r2SCAN+rVV10 predicts that C10H14N2O6S2 [P21/c] has a Vzz(N) of -0.26 ×10²¹ V/m², an electric field gradient asymmetry η at the nitrogen nucleus of 0.81, a magnitude of the N quadrupole coupling constant of 0.126 MHz, a frequency of the uppermost N NQR line of 0.120 MHz, a Vzz(S) of -1.06 ×10²¹ V/m² and an electric field gradient asymmetry η at the sulfur nucleus of 0.71. r2SCAN+rVV10 predicts that tetragonal Bi2NiSr [P4/nmm, #129] has a Vzz(Sr) of -1.86 ×10²¹ V/m², an electric field gradient asymmetry η at the strontium nucleus of 0.00, a magnitude of the Sr quadrupole coupling constant of 13.7 MHz, a frequency of the uppermost Sr NQR line of 2.29 MHz, a Vzz(Ni) of 0.29 ×10²¹ V/m² and an electric field gradient asymmetry η at the nickel nucleus of 0.00. r2SCAN+rVV10 gives monoclinic Br4InMgRb [P21/m, #11] a Vzz(Rb) of -2.18 ×10²¹ V/m², an electric field gradient asymmetry η at the rubidium nucleus of 0.25, a magnitude of the Rb quadrupole coupling constant of 7.05 MHz, a frequency of the uppermost Rb NQR line of 3.56 MHz, a Vzz(Mg) of -0.22 ×10²¹ V/m² and an electric field gradient asymmetry η at the magnesium nucleus of 0.30. r²SCAN gives monoclinic BCrNi [C2/m, #12] a Vzz(Cr) of -1.05 ×10²¹ V/m², an electric field gradient asymmetry η at the chromium nucleus of 0.15, a magnitude of the Cr quadrupole coupling constant of 3.80 MHz, a frequency of the uppermost Cr NQR line of 1.91 MHz, a Vzz(Ni) of -1.67 ×10²¹ V/m² and an electric field gradient asymmetry η at the nickel nucleus of 0.31. r²SCAN gives tetragonal As2FeU [P4/nmm, #129] a Vzz(Fe) of 0.13 ×10²¹ V/m² and an electric field gradient asymmetry η at the iron nucleus of 0.00. r2SCAN+rVV10 predicts that monoclinic C4H3KN2O4 [C2/c, #15] has a Vzz(K) of -1.72 ×10²¹ V/m², an electric field gradient asymmetry η at the potassium nucleus of 0.86, a magnitude of the K quadrupole coupling constant of 2.50 MHz and a frequency of the uppermost K NQR line of 1.40 MHz. r²SCAN gives rhombohedral CoIr3Y2 [R-3m, #166] a Vzz(Y) of 0.19 ×10²¹ V/m², a Vzz(Co) of -5.19 ×10²¹ V/m², a magnitude of the Co quadrupole coupling constant of 52.7 MHz and a frequency of the uppermost Co NQR line of 11.2 MHz. r²SCAN predicts that orthorhombic In4La3Mg4 [Immm, #71] has a Vzz(Mg) of -0.60 ×10²¹ V/m², an electric field gradient asymmetry η at the magnesium nucleus of 0.50, a magnitude of the Mg quadrupole coupling constant of 2.87 MHz and a frequency of the uppermost Mg NQR line of 0.825 MHz. r2SCAN+U gives Ba(VO)2(HSeO3)2(SeO3)2 [P21/c] a Vzz(Ba) of -8.82 ×10²¹ V/m², an electric field gradient asymmetry η at the barium nucleus of 0.74, a magnitude of the Ba quadrupole coupling constant of 50.3 MHz, a frequency of the uppermost Ba NQR line of 27.4 MHz, a Vzz(V) of 4.60 ×10²¹ V/m² and an electric field gradient asymmetry η at the vanadium nucleus of 0.10. r²SCAN gives monoclinic Ag2Mg2O6Te [C2/m, #12] a Vzz(Te) of -14.6 ×10²¹ V/m² and an electric field gradient asymmetry η at the tellurium nucleus of 0.25. r²SCAN gives tetragonal FeNNi2Zn [P4/mmm, #123] a Vzz(Zn) of 1.29 ×10²¹ V/m², an electric field gradient asymmetry η at the zinc nucleus of 0.00, a magnitude of the Zn quadrupole coupling constant of 3.81 MHz, a frequency of the uppermost Zn NQR line of 1.14 MHz, a Vzz(N) of -1.15 ×10²¹ V/m² and an electric field gradient asymmetry η at the nitrogen nucleus of 0.00. r²SCAN predicts that cubic Ge4La3Rh4 [I-43m, #217] has a Vzz(La) of -30.6 ×10²¹ V/m², an electric field gradient asymmetry η at the lanthanum nucleus of 0.00, a magnitude of the La quadrupole coupling constant of 153 MHz, a frequency of the uppermost La NQR line of 32.7 MHz, a Vzz(Rh) of -1.25 ×10²¹ V/m² and an electric field gradient asymmetry η at the rhodium nucleus of 0.00. r²SCAN predicts that tetragonal CoZn4 [I4/mmm, #139] has a Vzz(Co) of 0.23 ×10²¹ V/m², an electric field gradient asymmetry η at the cobalt nucleus of 0.57, a magnitude of the Co quadrupole coupling constant of 2.32 MHz and a frequency of the uppermost Co NQR line of 0.480 MHz. r²SCAN gives tetragonal MgSc3Zr2 [P4/mmm, #123] a Vzz(Mg) of -0.48 ×10²¹ V/m², an electric field gradient asymmetry η at the magnesium nucleus of 0.00, a magnitude of the Mg quadrupole coupling constant of 2.33 MHz, a frequency of the uppermost Mg NQR line of 0.700 MHz, a Vzz(Zr) of 1.04 ×10²¹ V/m² and an electric field gradient asymmetry η at the zirconium nucleus of 0.00. r²SCAN predicts that orthorhombic CaRhSn [Pnma, #62] has a Vzz(Ca) of 1.28 ×10²¹ V/m², an electric field gradient asymmetry η at the calcium nucleus of 0.27, a magnitude of the Ca quadrupole coupling constant of 1.26 MHz, a frequency of the uppermost Ca NQR line of 0.268 MHz, a Vzz(Rh) of 5.27 ×10²¹ V/m² and an electric field gradient asymmetry η at the rhodium nucleus of 0.40. r²SCAN predicts that rhombohedral CaHfO12S3 [R3c, #161] has a Vzz(Ca) of 1.60 ×10²¹ V/m², an electric field gradient asymmetry η at the calcium nucleus of 0.00, a magnitude of the Ca quadrupole coupling constant of 1.58 MHz, a frequency of the uppermost Ca NQR line of 0.338 MHz, a Vzz(Hf) of -3.12 ×10²¹ V/m² and an electric field gradient asymmetry η at the hafnium nucleus of 0.00. r²SCAN predicts that rhombohedral CoNi3Y2 [R-3m, #166] has a Vzz(Y) of 1.24 ×10²¹ V/m², an electric field gradient asymmetry η at the yttrium nucleus of 0.07, a Vzz(Ni) of -3.16 ×10²¹ V/m², an electric field gradient asymmetry η at the nickel nucleus of 0.16, a magnitude of the Ni quadrupole coupling constant of 12.4 MHz and a frequency of the uppermost Ni NQR line of 6.21 MHz. r²SCAN predicts that monoclinic Ag2BaF8Zr [P2/m, #10] has a Vzz(Ag) of 9.85 ×10²¹ V/m², an electric field gradient asymmetry η at the silver nucleus of 0.16, a Vzz(Ba) of -14.8 ×10²¹ V/m², an electric field gradient asymmetry η at the barium nucleus of 0.29, a magnitude of the Ba quadrupole coupling constant of 84.5 MHz and a frequency of the uppermost Ba NQR line of 42.8 MHz. r2SCAN+U gives Ac3Cu2RuO9 [C2/m] a Vzz(Cu) of 21.3 ×10²¹ V/m², an electric field gradient asymmetry η at the copper nucleus of 0.05, a magnitude of the Cu quadrupole coupling constant of 113 MHz, a frequency of the uppermost Cu NQR line of 56.7 MHz, a Vzz(Ru) of 4.63 ×10²¹ V/m² and an electric field gradient asymmetry η at the ruthenium nucleus of 0.05. r²SCAN gives CaB8O11(OH)4 [P21] a Vzz(Ca) of -1.81 ×10²¹ V/m², an electric field gradient asymmetry η at the calcium nucleus of 0.81, a magnitude of the Ca quadrupole coupling constant of 1.79 MHz and a frequency of the uppermost Ca NQR line of 0.357 MHz. r²SCAN predicts that rhombohedral Ni4ScTi3 [R-3m, #166] has a Vzz(Sc) of -2.59 ×10²¹ V/m², an electric field gradient asymmetry η at the scandium nucleus of 0.00, a magnitude of the Sc quadrupole coupling constant of 13.8 MHz and a frequency of the uppermost Sc NQR line of 2.96 MHz. r2SCAN+U predicts that orthorhombic Ca2FeO4 [Cmce, #64] has a Vzz(Ca) of -2.35 ×10²¹ V/m², an electric field gradient asymmetry η at the calcium nucleus of 0.41, a magnitude of the Ca quadrupole coupling constant of 2.32 MHz, a frequency of the uppermost Ca NQR line of 0.487 MHz, a Vzz(Fe) of -1.53 ×10²¹ V/m² and an electric field gradient asymmetry η at the iron nucleus of 0.43. r2SCAN+U+rVV10 gives Tl3FeCl5 [I422] a Vzz(Fe) of 19.7 ×10²¹ V/m² and an electric field gradient asymmetry η at the iron nucleus of 0.20. r2SCAN+rVV10 gives rhombohedral Ag3Br8Ce [R-3m, #166] a Vzz(Ag) of -1.74 ×10²¹ V/m² and an electric field gradient asymmetry η at the silver nucleus of 0.22. r2SCAN+rVV10 gives trigonal I6LiNp [P-31m, #162] a Vzz(Li) of 0.007 ×10²¹ V/m², an electric field gradient asymmetry η at the lithium nucleus of 0.02, a magnitude of the Li quadrupole coupling constant of 0.0065 MHz, a frequency of the uppermost Li NQR line of 0.0032 MHz, a Vzz(I) of 20.4 ×10²¹ V/m² and an electric field gradient asymmetry η at the iodine nucleus of 0.37. r²SCAN predicts that trigonal CuH6Na2Rh [P-3m1, #164] has a Vzz(Na) of 1.23 ×10²¹ V/m², an electric field gradient asymmetry η at the sodium nucleus of 0.00, a magnitude of the Na quadrupole coupling constant of 3.09 MHz, a frequency of the uppermost Na NQR line of 1.55 MHz, a Vzz(Rh) of 2.36 ×10²¹ V/m² and an electric field gradient asymmetry η at the rhodium nucleus of 0.00. r²SCAN predicts that tetragonal RhSi2TcYb [I-4m2, #119] has a Vzz(Tc) of 8.35 ×10²¹ V/m², an electric field gradient asymmetry η at the technetium nucleus of 0.01, a magnitude of the Tc quadrupole coupling constant of 26.0 MHz, a frequency of the uppermost Tc NQR line of 4.34 MHz, a Vzz(Rh) of 8.60 ×10²¹ V/m² and an electric field gradient asymmetry η at the rhodium nucleus of 0.00. r²SCAN predicts that orthorhombic Bi2MnO8Rh [Cmmm, #65] has a Vzz(Bi) of 8.86 ×10²¹ V/m², an electric field gradient asymmetry η at the bismuth nucleus of 0.15, a magnitude of the Bi quadrupole coupling constant of 90.4 MHz, a frequency of the uppermost Bi NQR line of 15.0 MHz, a Vzz(Mn) of 3.66 ×10²¹ V/m² and an electric field gradient asymmetry η at the manganese nucleus of 0.61. r2SCAN+rVV10 gives K4HfS4 [P-1] a Vzz(Hf) of 6.62 ×10²¹ V/m², an electric field gradient asymmetry η at the hafnium nucleus of 0.58, a magnitude of the Hf quadrupole coupling constant of 539 MHz and a frequency of the uppermost Hf NQR line of 112 MHz. r²SCAN predicts that tetragonal As2CsRu2 [I4/mmm, #139] has a Vzz(Cs) of -10.6 ×10²¹ V/m², an electric field gradient asymmetry η at the cesium nucleus of 0.00, a magnitude of the Cs quadrupole coupling constant of 0.878 MHz, a frequency of the uppermost Cs NQR line of 0.188 MHz, a Vzz(Ru) of 3.57 ×10²¹ V/m² and an electric field gradient asymmetry η at the ruthenium nucleus of 0.00. r²SCAN predicts that orthorhombic BaIn3Rh [Pnma, #62] has a Vzz(Ba) of 8.93 ×10²¹ V/m², an electric field gradient asymmetry η at the barium nucleus of 0.00, a magnitude of the Ba quadrupole coupling constant of 51.0 MHz, a frequency of the uppermost Ba NQR line of 25.5 MHz, a Vzz(Rh) of 0.51 ×10²¹ V/m² and an electric field gradient asymmetry η at the rhodium nucleus of 0.90. r2SCAN+rVV10 gives InSiTe [R-3m] a Vzz(In) of -14.6 ×10²¹ V/m², an electric field gradient asymmetry η at the indium nucleus of 0.00, a magnitude of the In quadrupole coupling constant of 273 MHz, a frequency of the uppermost In NQR line of 45.5 MHz, a Vzz(Si) of -1.03 ×10²¹ V/m² and an electric field gradient asymmetry η at the silicon nucleus of 0.00.